Within r²SCAN, CuAu2PS4 [P1, no. 1] (remark: signs depend on the cell's orientation) is found to have a piezoelectric strain coefficient (d21) of 4.9 pC/N, a piezoelectric strain coefficient (d22) of 7.8 pC/N, a piezoelectric strain coefficient (d23) of -1.7 pC/N, a piezoelectric strain coefficient (d24) of 5.1 pC/N, a piezoelectric strain coefficient (d25) of -0.1 pC/N and a piezoelectric strain coefficient (d26) of -8.4 pC/N. AgAlSiTe4 [I-4, no. 82] was studied in r2SCAN+rVV10 and r2SCAN (remark: signs depend on the cell's orientation), where its piezoelectric strain coefficient (d14) equals 2.6 pC/N, its piezoelectric strain coefficient (d15) equals 1.1 pC/N, its piezoelectric strain coefficient (d31) equals 0.7 pC/N and its piezoelectric strain coefficient (d36) equals 1.4 pC/N. Within r2SCAN+rVV10 and r2SCAN, Li2In2GeSe6 [Cc] (remark: signs depend on the cell's orientation) is found to have a piezoelectric strain coefficient (d31) of 1.1 pC/N, a piezoelectric strain coefficient (d32) of 2.8 pC/N, a piezoelectric strain coefficient (d33) of -4.8 pC/N and a piezoelectric strain coefficient (d35) of -1.4 pC/N. BaCrTeO6 [C2, no. 5] was studied in r2SCAN and HSE06 (remark: signs depend on the cell's orientation), where its piezoelectric strain coefficient (d34) equals 5.3 pC/N and its piezoelectric strain coefficient (d36) equals 5.2 pC/N.